{"formula": "Ni3Pt4Cu", "sg": "P4/mmm", "xc": "DFT (r2SCAN)", "unit-cell volume (Z = 1) [Å³]": 105.8, "volume per atom [Å³]": 13.22}
{"formula": "NaReSiO6", "sg": "P-1", "xc": "DFT (r2SCAN)", "unit cell volume (Z = 8) [Å³]": 1105}